DFT results

When the point defect Se_F (site 2 of 3) in Ba₂F₅ [No. 72] (site fraction 1/20) is calculated with hybrid DFT (HSE06) (remark: doubtful: it includes the strain energy of another functional's geometry), the substitution energy is -7.01 eV.
When the point defect Ni_Al in Fe₂CoAl₄ [No. 139] (site fraction 1/16) is calculated with DFT (PBEsol), the substitution energy is 1.47 eV.
We ran SevenNet-0+D3(BJ) (machine-learned potential) on the point defect Lu_Nb in B-niobium pentoxide [No. 15] (site fraction 1/8) and found that its substitution energy is 1.39 eV.
We ran MACE-MPA-0 (machine-learned potential) on the point defect Cd_In in ZrRhNiIn [No. 216] (site fraction 1/8) and found that its substitution energy is 0.52 eV.
We ran MACE-MPA-0 (machine-learned potential) on the point defect Mn_Fe (next to 4 B, 5 Co, 3 Fe and 3 Ni) in Fe₃Co₄NiB₄ [No. 8] (site fraction 1/9) and found that its substitution energy is -0.09 eV.
We ran DFT (r2SCAN) on the point defect In_Sc in ScZrS [No. 129] (site fraction 1/8) and found that its substitution energy is 2.27 eV.
We ran MACE-MPA-0 (machine-learned potential) on Cu substituting for Ni (12-fold site) in ZrNi12 [C2/m] (1 in 24) and found that its substitution energy is 0.13 eV.
We ran hybrid DFT (HSE06) on S substituting for O in Al2CO [I-42d] (1 in 8) (remark: doubtful: it includes the strain energy of another functional's geometry) and found that its substitution energy is 4.17 eV.
We ran BEEF-vdW on the point defect Ga_Ta (site 3 of 3) in tantalum diselenide [No. 187] (site fraction 1/12) and found that its substitution energy is 2.61 eV.
We ran mBEEF on Pd substituting for Ir in ZrIr2Zn [Fm-3m] (1 in 16) (remark: doubtful: it includes the strain energy of another functional's geometry) and found that its substitution energy is -0.05 eV.
When Ge substituting for As in In4P2AsSb [I-4] (1 in 5) is calculated with DFT (r2SCAN) (remark: doubtful), the substitution energy is 1.40 eV.
We ran DFT (PBEsol) on the point defect Bi_Sn (site 2 of 4) in SnGe₂ [No. 25] (site fraction 1/8) and found that its substitution energy is 0.73 eV.
When the point defect As_S (6-fold site) in CsUCuS₃ [No. 63] (site fraction 1/18) is calculated with DFT (PBEsol), the substitution energy is 1.75 eV.
When Ga substituting for Pt in Pt3Al [Pm-3m] (1 in 24) is calculated with AM05 (remark: doubtful: it includes the strain energy of another functional's geometry), the substitution energy is -0.84 eV.
We ran DFT (r2SCAN) on the point defect Mn_Al in Ga₂AlN₃ [No. 9] (site fraction 1/6) and found that its substitution energy is 3.34 eV.
We ran SevenNet-0+D3(BJ) (machine-learned potential) on the point defect Au_Pt in Cs₃PtH₅ [No. 127] (site fraction 1/4) and found that its substitution energy is 1.35 eV.
We ran hybrid DFT (HSE06) on the point defect Sn_Mg in Mg₆Si₂N [No. 225] (site fraction 1/48) (remark: doubtful: it includes the strain energy of another functional's geometry) and found that its substitution energy is 0.97 eV.
When the point defect W_Pt in Pt₂Al₃ [No. 164] (site fraction 1/18) is calculated with PET-MAD-S 1.6 (machine-learned potential), the substitution energy is 4.30 eV.
When the point defect Ta_Fe in L10 NiFe [No. 123] (site fraction 1/16) is calculated with DFT (PBEsol), the substitution energy is -0.52 eV.
When substitutional vanadium on the Al site in chalcopyrite silver aluminum sulfide (site fraction 1/8) is calculated with hybrid DFT (HSE06) (remark: doubtful: it includes the strain energy of another functional's geometry), the substitution energy is 0.25 eV.
When Pb substituting for Sn in SnZrNb2S8 [P3m1] (1 in 4) is calculated with rev-vdW-DF2 (remark: doubtful: it includes the strain energy of another functional's geometry), the substitution energy is 1.56 eV.
We ran DFT (r2SCAN) on the point defect Pb_Ga in In₂GaAlAs₄ [No. 121] (site fraction 1/5) (remark: doubtful) and found that its substitution energy is 1.41 eV.
We ran HSE06+D3(BJ) on the point defect I_S in Zr₃SSe₄Te [No. 156] (site fraction 1/4) and found that its substitution energy is 0.87 eV.
When substitutional vanadium on the Mn site in MnCoPd₃Ni₃ [No. 99] (site fraction 1/4) is calculated with DFT (PBEsol), the substitution energy is -0.54 eV.